Pd3In [No. 221], Rh(Pd), 1 in 24 / HSE12s / density of states within about 0.4 eV of the Fermi level: 0.503 states/eV per atom
MgY3Al2 [No. 123] / r²SCAN / density of states within about 0.4 eV of the Fermi level: 0.531 states/eV per atom
In5Ga2N5As2 [No. 160], at 3 GPa / HSE06 / density of states within about 0.4 eV of the Fermi level: 0.074 states/eV per atom
La3ZnO [No. 74], neutral Va(Zn), 30-atom cell / HSE06 / density of states within about 0.4 eV of the Fermi level: 0.565 states/eV per atom
CrCuAl [No. 129] / GGA-PBEsol / density of states within about 0.4 eV of the Fermi level: 0.474 states/eV per atom
ordered Cd0.5Hg0.5Se [No. 129], 2 + 2 superlattice / LDA / density of states within about 0.4 eV of the Fermi level: 0.461 states/eV per atom
Pd7Au3Zn2 [Fmmm], Ga substituting for Zn, 1 in 6 / vdW-DF2 / density of states within about 0.4 eV of the Fermi level: 0.666 states/eV per atom
Zr2Ti2VN5 [No. 166], neutral Va(V), 40-atom cell / SG4 / density of states within about 0.4 eV of the Fermi level: 0.432 states/eV per atom
In3Ga3N4As2 [No. 8] / HSE06 / density of states within about 0.4 eV of the Fermi level: 0.053 states/eV per atom
In2AlP3 [Cmcm] / HSE06 / density of states within about 0.4 eV of the Fermi level: 0.340 states/eV per atom
BaPt4Pd8 [No. 12] / r²SCAN / density of states within about 0.4 eV of the Fermi level: 1.141 states/eV per atom
Ti2Ni [No. 227], Mo(Ti) (6-fold site), 1 in 16 / rVV10 / density of states within about 0.4 eV of the Fermi level: 1.463 states/eV per atom
Nb3PdO8 [No. 8] / HSE06 / density of states within about 0.4 eV of the Fermi level: 0.204 states/eV per atom
HfZrTa2Se8, neutral Va(Se) (next to 2 Hf and 1 Ta) in a sheet, 36-atom cell / r²SCAN+SOC / density of states within about 0.4 eV of the Fermi level: 0.320 states/eV per atom
CrCoP [Pnma] / GGA-PBEsol / density of states within about 0.4 eV of the Fermi level: 1.028 states/eV per atom / spin polarisation near the Fermi level: 21.00 % / largest spin moment on one atom: 1.133 μB
HfTa2Si2 [No. 127], neutral Va(Ta), 30-atom cell / LDA / density of states within about 0.4 eV of the Fermi level: 0.365 states/eV per atom
epsilon-FeSi-type NiSi, Al(Si), 1 in 16 / r²SCAN-L (remark: doubtful: the average over energy may be far from the value at the Fermi level itself, and can even change the other way) / density of states within about 0.4 eV of the Fermi level: 0.330 states/eV per atom
Rh2In9 [No. 14] / BEEF-vdW / density of states within about 0.4 eV of the Fermi level: 0.330 states/eV per atom
ZrNbGa [No. 139] / HSE06 / density of states within about 0.4 eV of the Fermi level: 0.636 states/eV per atom
TaMnCoGa [No. 216], Ru(Co), 1 in 8 / GGA-PBEsol / density of states within about 0.4 eV of the Fermi level: 0.821 states/eV per atom
HfPt4Se9Te [No. 156], +1.6% biaxial strain in the (0001) plane / HSE06+D3(BJ) / density of states within about 0.4 eV of the Fermi level: 0.160 states/eV per atom / energy relative to the unstrained cell: 6.191 meV/atom / mean in-plane stress, positive in tension: 3.095 GPa
MnCo2Sn [No. 123] / BLYP / density of states within about 0.4 eV of the Fermi level: 0.556 states/eV per atom / spin polarisation near the Fermi level: 30.98 % / largest spin moment on one atom: 3.218 μB; vs experiment: MnCo2Sn (L2_1, Fm-3m): ordered moment 4 μB (for Mn)
CeFe2P2 [No. 139] / WC / density of states within about 0.4 eV of the Fermi level: 1.393 states/eV per atom
La4SbS3 [No. 47] / vdW-DF2 / density of states within about 0.4 eV of the Fermi level: 0.593 states/eV per atom
Ag4SiGeS6 [Cm] / vdW-DF3-opt1 / density of states within about 0.4 eV of the Fermi level: 0.104 states/eV per atom
RuO3 [No. 182] / HSE03 / density of states within about 0.4 eV of the Fermi level: 0.351 states/eV per atom
SrIn5 [No. 216], neutral Va(Sr), 24-atom cell / r²SCAN (remark: doubtful) / density of states within about 0.4 eV of the Fermi level: 0.468 states/eV per atom
Sn3Te4 [No. 166] / r²SCAN+rVV10 / density of states within about 0.4 eV of the Fermi level: 0.462 states/eV per atom
Y8PtP3Te4 [No. 166], Cl(Te) (site 1 of 2), 25% Cl / GGA-PBEsol / density of states within about 0.4 eV of the Fermi level: 0.530 states/eV per atom
beta-PdCu, Bi(Pd), 1 in 16 / SOGGA11 (remark: doubtful) / density of states within about 0.4 eV of the Fermi level: 0.668 states/eV per atom
Fe6AlSi [P4/mmm], Ge substituting for Si, 1 in 4 / r²SCAN / density of states within about 0.4 eV of the Fermi level: 0.452 states/eV per atom / spin polarisation near the Fermi level: -13.25 % / net spin moment of the cell: 58.08 μB / largest spin moment on one atom: 2.625 μB
ZrTi2ZnIn2 [No. 139] / BEEF-vdW / density of states within about 0.4 eV of the Fermi level: 0.937 states/eV per atom